* Ag2 Mg5 Sr1 in Immm, orthorhombic: r²SCAN Ag 4d orbital occupancy per atom 9.9, occupied Ag 4d band center relative to the Fermi level -5.37 eV
* Mg3 Pd1 Zn2 in Cmmm, orthorhombic: r²SCAN Pd 4d orbital occupancy per atom 9.7, occupied Pd 4d band center relative to the Fermi level -3.31 eV, Zn 3d orbital occupancy per atom 10, occupied Zn 3d band center relative to the Fermi level -7.71 eV
* Ba2VO4Cl in Pbcm: r²SCAN Cl 3p orbital occupancy per atom 5.8, DOS-weighted average of E − E_VBM over occupied Cl 3p states -0.93 eV
* Cu2 Pd1 Sn1 in Pmmn, orthorhombic: r²SCAN Cu 3d orbital occupancy per atom 9.8, occupied Cu 3d band center relative to the Fermi level -3.08 eV, Pd 4d orbital occupancy per atom 9.4, occupied Pd 4d band center relative to the Fermi level -3.42 eV, Sn 5s orbital occupancy per atom 1.5, occupied Sn 5s band center relative to the Fermi level -8.17 eV
* MgAuZn3 in P21/m: r²SCAN Au 5d orbital occupancy per atom 9.8, occupied Au 5d band center relative to the Fermi level -5.35 eV, Zn 3d orbital occupancy per atom 10, occupied Zn 3d band center relative to the Fermi level -7.69 eV
* BaCu2CdF8 in I422: r2SCAN+U Ba 5p orbital occupancy per atom 5.9, DOS-weighted average of E − E_VBM over occupied Ba 5p states -8.82 eV, Cu 3d orbital occupancy per atom 9.1, DOS-weighted average of E − E_VBM over occupied Cu 3d states -2.35 eV, Cd 4d orbital occupancy per atom 10, DOS-weighted average of E − E_VBM over occupied Cd 4d states -5.08 eV
* Ba3 Cu2 In9 in Immm, orthorhombic: r²SCAN Ba 5p orbital occupancy per atom 5.9, occupied Ba 5p band center relative to the Fermi level -13.80 eV, Cu 3d orbital occupancy per atom 9.8, occupied Cu 3d band center relative to the Fermi level -2.76 eV, In 5s orbital occupancy per atom 1.2, occupied In 5s band center relative to the Fermi level -5.55 eV
* C2H14N2Nd2O16S4 in P21/c, monoclinic: r2SCAN+rVV10 C 2p orbital occupancy per atom 2.9, DOS-weighted average of E − E_VBM over occupied C 2p states -5.51 eV, S 3p orbital occupancy per atom 1.6, DOS-weighted average of E − E_VBM over occupied S 3p states -5.54 eV, O 2p orbital occupancy per atom 4.9, DOS-weighted average of E − E_VBM over occupied O 2p states -3.19 eV
* B1 H4 N1 O8 P2 Zn1 in P-1, triclinic: r²SCAN N 2p orbital occupancy per atom 4.2, DOS-weighted average of E − E_VBM over occupied N 2p states -6.85 eV, H 1s orbital occupancy per atom 0.4, DOS-weighted average of E − E_VBM over occupied H 1s states -6.95 eV, Zn 3d orbital occupancy per atom 9.9, DOS-weighted average of E − E_VBM over occupied Zn 3d states -3.56 eV
* Cs2CdTiS4 in Fddd: r2SCAN+rVV10 Cs 5p orbital occupancy per atom 6.0, DOS-weighted average of E − E_VBM over occupied Cs 5p states -7.70 eV, Cd 4d orbital occupancy per atom 10, DOS-weighted average of E − E_VBM over occupied Cd 4d states -7.75 eV, Ti 3d orbital occupancy per atom 2.7, S 3p orbital occupancy per atom 4.9
* Cl3 Cu1 Rb1 in C2/c, monoclinic: r2SCAN+U+rVV10 Rb 4p orbital occupancy per atom 6.0, DOS-weighted average of E − E_VBM over occupied Rb 4p states -8.96 eV, Cu 3d orbital occupancy per atom 9.3, DOS-weighted average of E − E_VBM over occupied Cu 3d states -3.40 eV, Cl 3p orbital occupancy per atom 5.6, DOS-weighted average of E − E_VBM over occupied Cl 3p states -1.86 eV
* Al1 Ba2 F11 Mn2 in P32, trigonal: r2SCAN+U F 2p orbital occupancy per atom 5.8, DOS-weighted average of E − E_VBM over occupied F 2p states -4.53 eV
* Au1 Ba6 Pd1 Rh1 in P-31c, trigonal: r²SCAN Au 5d orbital occupancy per atom 9.9, occupied Au 5d band center relative to the Fermi level -4.57 eV
* B1 Cl1 Se1 in C2/m, monoclinic: r2SCAN+rVV10 B 2p orbital occupancy per atom 2.2, Se 4p orbital occupancy per atom 4.2, DOS-weighted average of E − E_VBM over occupied Se 4p states -2.20 eV, Cl 3p orbital occupancy per atom 5.2, DOS-weighted average of E − E_VBM over occupied Cl 3p states -3.41 eV
* Au1 Ca1 Sn1 Zn2 in I4mm, tetragonal: r²SCAN Au 5d orbital occupancy per atom 9.8, occupied Au 5d band center relative to the Fermi level -4.91 eV, Zn 3d orbital occupancy per atom 10, occupied Zn 3d band center relative to the Fermi level -7.42 eV, Sn 5s orbital occupancy per atom 1.7, occupied Sn 5s band center relative to the Fermi level -7.49 eV
* Bi2 Se6 Ta3 in P63/mcm, hexagonal: r2SCAN+rVV10 Bi 6s orbital occupancy per atom 1.9, occupied Bi 6s band center relative to the Fermi level -11.01 eV, Bi 6p orbital occupancy per atom 2.8, occupied Bi 6p band center relative to the Fermi level -2.74 eV, Ta 5d orbital occupancy per atom 4.0, occupied Ta 5d band center relative to the Fermi level -2.84 eV
* Co5Si in P4/mmm: r²SCAN Co 3d orbital occupancy per atom 7.8, occupied Co 3d band center relative to the Fermi level -2.84 eV, Si 3p orbital occupancy per atom 3.0, occupied Si 3p band center relative to the Fermi level -5.75 eV
* Al3 Pt4 Y2 Zn1 in P-4m2, tetragonal: r²SCAN Al 3p orbital occupancy per atom 2.3, occupied Al 3p band center relative to the Fermi level -3.58 eV
* Mg4Cu2Zn in R-3m: r²SCAN Cu 3d orbital occupancy per atom 9.9, occupied Cu 3d band center relative to the Fermi level -3.32 eV, Zn 3d orbital occupancy per atom 10, occupied Zn 3d band center relative to the Fermi level -7.71 eV
* Mn1 Na2 Se4 V1 in P2/m, monoclinic: r²SCAN Mn 3d orbital occupancy per atom 5.3, occupied Mn 3d band center relative to the Fermi level -3.50 eV, V 3d orbital occupancy per atom 3.6, occupied V 3d band center relative to the Fermi level -1.59 eV, Se 4p orbital occupancy per atom 4.9, occupied Se 4p band center relative to the Fermi level -2.86 eV
* Ge1 Ir3 Sc2 in R-3m, rhombohedral: r²SCAN Sc 3d orbital occupancy per atom 1.8, occupied Sc 3d band center relative to the Fermi level -2.47 eV, Ir 5d orbital occupancy per atom 8.1, occupied Ir 5d band center relative to the Fermi level -3.08 eV, Ge 4s orbital occupancy per atom 1.4, occupied Ge 4s band center relative to the Fermi level -10.17 eV
* Pu3 Rb4 S8 Sc1 in R-3m, rhombohedral: r2SCAN+rVV10 S 3p orbital occupancy per atom 4.8, DOS-weighted average of E − E_VBM over occupied S 3p states -3.00 eV
* LiCeZrN3 in P21/m: r²SCAN N 2p orbital occupancy per atom 4.1, DOS-weighted average of E − E_VBM over occupied N 2p states -1.78 eV
* Mg1 O3 Te1 in Pnma, orthorhombic: r²SCAN Te 5s orbital occupancy per atom 1.3, DOS-weighted average of E − E_VBM over occupied Te 5s states -7.95 eV, Te 5p orbital occupancy per atom 1.9, DOS-weighted average of E − E_VBM over occupied Te 5p states -3.94 eV, O 2p orbital occupancy per atom 5.1, DOS-weighted average of E − E_VBM over occupied O 2p states -2.35 eV